Simulation summary

DFT (r2SCAN) gives Dy₃GaO₆ (Cmc2₁, #36) (remark: without LO-TO splitting) a top optical phonon of 677 cm⁻¹.

DFT (r2SCAN) predicts that La₂YHfN₄ (P2/m, #10) has a resistivity times mean free path along worst axis of 22.1 ×10⁻¹⁶ Ω m².

DFT (r2SCAN) predicts that La2Zr2O7 (Fd-3m) (at 300 K) has a cubic forces at classical thermal displacements percent of harmonic of 14, a four phonon percent of heat carrying phonons scattering of 18 and a tunnelling percent of conductivity of 24.

DFT (r2SCAN) gives LaTa₂Ru₂ (I4/mmm, #139) (remark: metallic, and in good metals electrons carry most of the heat) a bulk over shear modulus of 4.16, a longitudinal sound speed of 4.12 km/s, a transverse sound speed of 1.76 km/s, a mean sound speed of 1.99 km/s, a Debye temperature of 215 K and a minimum lattice thermal conductivity of 0.56 W/(m K).

r²SCAN+U gives ilmenite CoTiO₃ a vibrational free energy (50 K) of 68 meV/atom, a vibrational free energy (100 K) of 68 meV/atom, a vibrational free energy (200 K) of 60 meV/atom, a vibrational free energy (298 K) of 46 meV/atom, a vibrational free energy (600 K) of -33 meV/atom and a vibrational free energy (1000 K) of -194 meV/atom.

DFT (r2SCAN) predicts that Ba₃Cu₂O₄Cl₂ (Pmma, #51) has an elastic constant (C44) of 23.3 GPa, an elastic constant (C55) of 15.8 GPa and an elastic constant (C66) of 31.0 GPa.

r²SCAN+rVV10 gives R3̄c LaAlO₃(112̄0) on P3₁21 Te(101̄0) a work of separation of 0.37 J/m², a shortest distance across of 2.99 Å and an interface dipole of 0.18 eV.

r²SCAN+U predicts that Cu₆FeO₈ (Fm3̄m, #225) has a sunlight absorbed by an opaque piece of 76 %, a daylight through a 10 nm film of 61 % and a mean interband ε2 from 800 to 2500 nm of 5.9.